r²SCAN gives In2GaAlSb3As in P1 (-1% biaxial strain in the (001) plane) a mean atomic volume of 29.9 A^3/atom.
r2SCAN+rVV10 predicts that Ibam V6Si5(110) on Pnna BiTaO4(010) has a shortest nearest-neighbor distance across the interface of 1.61 angstrom and an interfacial dipole shift of 1.63 eV.
r2SCAN+rVV10 gives amorphous Ta55Nb45 oxide (remark: a learned potential made the glass; the cells have voids; this method failed its lab check; its conductivities tend to be low) a κAF at 300 K of 0.645 W/(m K) and an α(300 K) of 0.317 mm²/s.
the RPA on the volume (on r2SCAN's orbitals) gives LiCu2 in Immm a RPA equilibrium volume of 12.07 A^3/atom.